Computed values

With PET-MAD-S 1.6 (machine-learned potential), we obtain for tetragonal Al3GaTe4 in I422 a cell volume of 461.0 Å³ and a number of formula units Z of 2.
With PBEsol, we obtain for CsRbPb2Br6 in P4/mmm a unit cell volume of 403.6 Å³ and a number of formula units Z of 1.
Calculations on tetragonal CaZnCN in P4/nmm with r²SCAN yield a volume of the conventional unit cell of 98.52 Å³ and a number of formula units Z of 2.
Calculations on triclinic MgCdZnSe3 in P1 with MACE-MPA-0 (machine-learned potential) yield a cell volume V (12 atoms) of 322.6 Å³ and a volume per atom of 26.88 Å³.
With PBE, we obtain for monoclinic sodium niobium oxide in P21/c a unit cell volume (Z = 4) of 249.0 Å³.
With PBE+U, we obtain for monoclinic EuPt2B2 in C2/c a unit cell volume of 310.0 Å³ and a number of atoms in the cell of 20.
With PET-OMat-S (machine-learned potential), we obtain for tetragonal SnSiGe2 in P-4m2 a cell volume of 102.7 Å³ and a number of formula units Z of 1.
Calculations on monoclinic BeZn2TeSe2 in Cm with PBE0+SOC yield a unit cell volume (Z = 4) of 548.6 Å³ and a volume per atom of 22.86 Å³.
Calculations on orthorhombic Pr2Zn3Ge6 in Cmcm with r²SCAN yield a volume of the unit cell (44 atoms) of 877.4 Å³ and a volume per atom of 19.94 Å³.
With r²SCAN+D4, we obtain for trigonal Mg2Al2Se3Te2 in P-3m1 a cell volume V of 234.3 Å³, a number of atoms in the cell of 9 and a volume per atom of 26.04 Å³.
Calculations on monoclinic YScTa2O8 in P2 with r²SCAN+D3(BJ)-ATM yield a unit-cell volume of 144.8 Å³ and a number of formula units Z of 1.
With r²SCAN, we obtain for TaPdAu2 in Pmmn a unit cell volume (Z = 2) of 132.2 Å³.
With r²SCAN+U+rVV10, we obtain for monoclinic TlAgCo2Cl6 in C2/c a cell volume of 1009 Å³ and a number of formula units Z of 4.
With PBE, we obtain for orthorhombic PtIn3 in Cmce a volume of the unit cell (Z = 8) of 752.6 Å³ and a volume per atom of 23.52 Å³.
Calculations on monoclinic Co(IO3)2·4H2O in P21/c with r²SCAN+rVV10 yield a volume of the unit cell of 430.9 Å³ and a number of formula units Z of 2.
With r²SCAN, we obtain for orthorhombic BaCu2Ge2 in Pnma a unit cell volume (20 atoms) of 414.8 Å³.
Calculations on monoclinic mercury(II) metavanadate in C2/m with r²SCAN+rVV10 yield a cell volume of 216.7 Å³, a number of formula units Z of 2 and a volume per atom of 12.04 Å³.
Calculations on tetragonal InGaAl2N4 in P-42m with LDA yield a conventional cell volume of 93.14 Å³ and a number of formula units Z of 1.
Calculations on monoclinic Pb4SSeTe2 in P2/m with PBE yield a volume of the unit cell of 254.7 Å³, a number of formula units Z of 1 and a volume per atom of 31.84 Å³.
Calculations on monoclinic ordered Zr0.5Ti0.5O2 in P2/c with HSE06 yield a conventional cell volume (12 atoms) of 126.1 Å³ and a volume per atom of 10.51 Å³.
Calculations on monoclinic Ga2B2AsPSb2 in C2 with LDA yield a volume of the conventional unit cell (Z = 2) of 303.3 Å³.
With PBEsol, we obtain for cubic Rb2PbCuBr6 in Fm-3m a unit cell volume (40 atoms) of 1270 Å³.
Calculations on rhombohedral Pd3AuGa4 in R3 with r²SCAN yield a conventional cell volume (hexagonal axes) of 365.3 Å³, a number of formula units Z of 3 and a volume per atom of 15.22 Å³.
With r²SCAN+rVV10, we obtain for Ca5Ag2N2 in C2/m a cell volume V of 447.5 Å³ and a number of atoms in the cell of 18.